Simulation summary

| formula | space group | case | functional | surface ionization potential (IP) [eV] |
|---|---|---|---|---|
| half-Heusler SnAuY(110) | F-43m | terminated by SnAuY over SnAuY, from the bulk band edges | DFT-HSE06 | 3.99 |
| Ba2Ag2NiO2Se2 | I4/mmm | (105) surface, ending in half a plane of O over Ag, from the bulk band edges | DFT-HSE06 | 4.39 |